- columbite titanium dioxide: revTPSS (remark: doubtful: it includes the strain energy of another functional's geometry) formation enthalpy -2.98 eV atom⁻¹; vs expt.: TiO2 (phase not stated): formation enthalpy = -944.7 kJ/mol (298 K)